DFT results

BaWO4 (001) (I4_1/a)/Ge (100) (Fd-3m) stack by r²SCAN+rVV10 → work of separation 0.645 J/m², shortest interatomic distance across the interface 2.01 angstrom, interface dipole -1.31 eV
interface between Cd (0001) and C (0001) (graphite structure) by r²SCAN+rVV10 (remark: this method failed its lab check) → work of separation 0.45 J/m², work of adhesion Wad (at most 2γ_metal) 0.45 J/m², Young's contact angle 92 deg
P63/mmc Hf3Al3C5(0001) on P42/mnm MnF2(101) by r²SCAN+rVV10 (remark: this method failed a lab check: work of separation) → work of separation 2.08 J/m²
Hf (0001) (P6_3/mmc)/BaSrTi2O6 (100) (I4mm) [perovskite (110)] stack by r²SCAN+rVV10 (remark: this method failed a lab check: work of separation) → work of separation 2.75 J/m²
Tb (0001) (P6_3/mmc)/KLaO2 (0001) (R-3m) stack by r²SCAN+rVV10 (remark: this method failed a lab check: work of separation) → work of separation 0.24 J/m²
Y3GaO6 (110) (Cmc2_1)/GeTe (110) (Fm-3m) stack by r²SCAN+rVV10 → work of separation 0.67 J/m², shortest interatomic distance across the interface 1.95 angstrom, interface dipole -1.82 eV
CaMg2N2 (10-11) (P-3m1)/BeO (10-10) (P6_3mc) stack by r²SCAN+rVV10 → work of separation 0.87 J/m², shortest interatomic distance across the interface 1.61 angstrom, interface dipole -0.80 eV
La2O3 (0001) (P-3m1)/Th2N2Te (101) (I4/mmm) stack, lattice match 2 by r²SCAN+rVV10 → work of separation 1.09 J/m², shortest interatomic distance across the interface 2.25 angstrom, interface dipole 0.551 eV
Sr2NI (0001) (R-3m)/GaP (111)B (F-43m) stack by r²SCAN+rVV10 → work of separation 0.17 J/m², shortest interatomic distance across the interface 2.98 angstrom, interface dipole -1.09 eV
Sc2C (0001) (P-3m1)/YRh2 (111) (Fd-3m) stack by r²SCAN+rVV10 → work of separation 2.41 J/m², shortest interatomic distance across the interface 2.48 angstrom, work function difference (Sc2C minus YRh2) 0.59 eV
Pnma IrSi(010) on P63/m Ba4Ta2O9(10-10), fit 2 by r²SCAN+rVV10 (remark: this method failed a lab check: work of separation) → work of separation 0.992 J/m²
La2O3 (110) (Ia-3)/SrS2 (100) (I4/mcm) stack by r²SCAN+rVV10 → work of separation 0.77 J/m², shortest interatomic distance across the interface 2.36 angstrom, interface dipole -1.62 eV
Cmcm CaSO4(100) on I4/mmm Nd2O2Te(101) by r²SCAN+rVV10 → work of separation 0.502 J/m², shortest interatomic distance across the interface 2.21 angstrom, interface dipole 0.897 eV
Pm-3m LiTl(100) on Fm-3m ThN(100) by r²SCAN+rVV10 → work of separation 1.41 J/m², shortest interatomic distance across the interface 3.30 angstrom, work function difference (LiTl minus ThN) 1.42 eV
P63/mmc Ho(10-10) on Pa-3 PtP2(100) by r²SCAN+rVV10 (remark: this method failed a lab check: work of separation) → work of separation 3.96 J/m²
CoSi (100) (P2_13)/TiN (100) (Fm-3m) stack by r²SCAN+rVV10 → work of separation 2.64 J/m², shortest interatomic distance across the interface 1.98 angstrom, work function difference (CoSi minus TiN) 1.81 eV
R-3c Ga2O3(0001) on P-3c1 Mg4Ta2O9(0001) by r²SCAN+rVV10 → work of separation 2.49 J/m², shortest interatomic distance across the interface 2.10 angstrom, interface dipole 2.31 eV
Ge2ON2 (110) (Cmc2_1)/ZrO2 (100) (P4_2/nmc) stack by r²SCAN+rVV10 → work of separation 1.98 J/m², shortest interatomic distance across the interface 1.77 angstrom, interface dipole 1.38 eV
interface between Os (0001) and CaF2 (110) (fluorite structure) by r²SCAN+rVV10 (remark: this method failed a lab check: a work of adhesion's change between two substrates) → work of separation 0.56 J/m², work of adhesion Wad (at most 2γ_metal) 0.56 J/m², Young's contact angle 148 deg
Pm-3n V3Ge(100) on P63/mmc Lu(10-11) by r²SCAN+rVV10 → work of separation 3.28 J/m², shortest interatomic distance across the interface 2.82 angstrom, work function difference (V3Ge minus Lu) 0.806 eV
TiO2 (110) (P4_2/mnm)/ZrO2 (100) (P4_2/nmc) stack by r²SCAN+rVV10 → work of separation 1.29 J/m², shortest interatomic distance across the interface 1.74 angstrom, interface dipole 1.62 eV
ZnSnSb2 (110) (I-42d)/SiC (110) (F-43m) stack by r²SCAN+rVV10 → work of separation 1.75 J/m², shortest interatomic distance across the interface 2.07 angstrom, interface dipole -0.27 eV
AlInP2 (112) (P-4m2) [zincblende (110)]/ZnSnP2 (110) (I-42d) stack, lattice match 2 by r²SCAN+rVV10 → work of separation 1.92 J/m², shortest interatomic distance across the interface 2.35 angstrom, interface dipole -0.10 eV
Sr (10-11) (P6_3/mmc)/SiB3 (010) (Imma) stack by r²SCAN+rVV10 (remark: this method failed a lab check: work of separation) → work of separation 2.37 J/m²
CrO2 (100) (P4_2/mnm)/Ru2Si (010) (Pnma) stack by r²SCAN+rVV10 → work of separation 2.68 J/m², shortest interatomic distance across the interface 1.72 angstrom, work function difference (CrO2 minus Ru2Si) 1.46 eV
I4/mmm Gd2BiO2(103) on F-43m ZnS(110), fit 2 by r²SCAN+rVV10 (remark: this method failed a lab check: work of separation) → work of separation 0.729 J/m²
MoS2 (0001) (P6_3/mmc)/Si2N2O (100) (Cmc2_1) stack by r²SCAN+rVV10 → work of separation 0.25 J/m²
ZnGeP2 (101) (I-42d)/CuGaSe2 (101) (I-42d) stack, lattice match 2 by r²SCAN+rVV10 → work of separation 1.31 J/m², shortest interatomic distance across the interface 2.18 angstrom
Zr (0001) (P6_3/mmc)/HfB2 (0001) (P6/mmm) stack by r²SCAN+rVV10 → work of separation 8.32 J/m², shortest interatomic distance across the interface 2.52 angstrom, work function difference (Zr minus HfB2) -1.80 eV
Ta2N (11-2-1) (P-31m)/TbAs (100) (Fm-3m) stack by r²SCAN+rVV10 → work of separation 2.01 J/m², shortest interatomic distance across the interface 2.47 angstrom, work function difference (Ta2N minus TbAs) 0.344 eV
LiGa (100) (Fd-3m)/Ca3SnO (100) (Pm-3m) stack by r²SCAN+rVV10 (remark: this method failed a lab check: work of separation) → work of separation 1.01 J/m²
Ca3WO6 (010) (P2_1/c)/ZnSiAs2 (110) (I-42d) stack by r²SCAN+rVV10 → work of separation 1.41 J/m², shortest interatomic distance across the interface 1.67 angstrom, interface dipole -1.74 eV